Calculated properties

Calculations on indium tantalate [P2₁2₁2] with r²SCAN yield an energy relative to the P2/c order of 72.53 meV/atom.

With r²SCAN, we obtain for CdZnGe₂P₄ [I4̄] an energy above hull of 12 meV/atom, a cohesive energy of 3.20 eV/atom and a density of 4.38 g/cm³.

Calculations on GdDyO₂(OH)₂ [Pm] with r2SCAN shifted to the HSE06 gap yield a refractive index at 589 nm (perpendicular to the ab plane) of 1.85, a refractive index at 589 nm (along b) of 1.90 and a refractive index at 589 nm (along a) of 1.90.

With r²SCAN, we obtain for Be₂GeO₄ [Pnma] a calculated least direct gap of 4.80 eV.

With r²SCAN, we obtain for silver copper indium fluoride (AgCuInF₆) [C2/c] a shear modulus of 13.6 GPa, a Young's modulus of 37.1 GPa, a Poisson ratio of 0.36, a density of 5.03 g/cm³, a hydrostatic bulk modulus of 36.1 GPa and a universal anisotropy index of 1.4.

With r2SCAN with HSE06 band edges, we obtain for Hg on Se's site in HgRh2Se4 [Fd-3m] (in the growth that favours it most) (remark: further charges may be stable) a formation energy with Fermi level at valence band top (charge +2) of 0.00 eV and a formation energy with Fermi level at valence band top (charge +1) of 0.78 eV.

Calculations on a (0001) slab of Ba-In-Al compound Ba₃In₂Al₃ [P6₃/mmc] (outermost layer half a layer of Ba, subsurface In) with r²SCAN yield an outer atoms move out from slab middle (Ba) of -0.70 Å.

Calculations on La2MgSnO6 [P21/c] with HSE06 yield a calculated band gap of 4.76 eV.

Calculations on strontium tantalum vanadium oxide (Sr₂TaVO₆) [P2₁/c] with HSE06 yield a sizes of the largest moments within atomic spheres (V) of 1.50 μB.

Calculations on Tl2GeTe3O12 [R-3m] with r²SCAN yield a volume of 13.9 Å³/atom.

Calculations on SrSi(PO₄)₂ [C2/m] with r²SCAN yield a field gradient Vzz (Sr) of -6.74 ×10²¹ V/m², a field gradient's asymmetry (Sr) of 0.18, a quadrupole coupling size (Sr) of 49.7 MHz, a highest NQR line (Sr) of 8.26 MHz, a field gradient Vzz (Si) of -1.77 ×10²¹ V/m² and a field gradient's asymmetry (Si) of 0.29.

Calculations on the Nb-Mo compound Nb₃Mo [C2/m] with PET-OMAD-S (machine-learned potential) yield a volume of 16.9 Å³/atom.